crystal  method  remark  result
cubic LaPd3(110) on cubic Y3Al5O12(110)  r²SCAN+rVV10 with HSE06 band edges  this method failed a lab check: a barrier's change between two metals on one substrate  φBn 2.09 eV; φBp 4.15 eV
Cr(110)–TiO2(101) (anatase structure) interface  r²SCAN+rVV10 with HSE06 band edges  -  φBn 0.08 eV
Si(111)/NbO interface  r²SCAN with HSE06 band edges  this method failed its lab check  φBn 0.27 eV; φBp 0.85 eV
B2 NdZn(110) on trigonal Mg3Nb6O11(11-20)  r²SCAN+rVV10 with HSE06 band edges  this method failed a lab check: a barrier's change between two metals on one substrate; 4f levels left out  φBn 0.630 eV; φBp 0.552 eV
Ga(010)–NaTaO3(001) (orthorhombic perovskite type) interface  r²SCAN+rVV10 with HSE06 band edges  -  φBn -0.04 eV
1L-MoSe2 in contact with Ti(10-10)  r²SCAN+rVV10 with HSE06 band edges  the sheet didn't stay whole; this method failed a lab check: a barrier's change between two contacts, against spectra  φBn 0.92 eV; φBp 0.885 eV
Cmcm YSi(010) on R-3 ZnGeO3(0001)  r²SCAN+rVV10 with HSE06 band edges  this method failed a lab check: a barrier's change between two metals on one substrate  φBn -0.22 eV; φBp 4.68 eV
AlSb(001)/K interface  r²SCAN with HSE06 band edges  this method failed a lab check: a barrier's change between two contacts on one III–V crystal; this method failed a lab check: a barrier's change between two nitrides or other such compounds on Si or Ge  φBn 0.742 eV; φBp 0.830 eV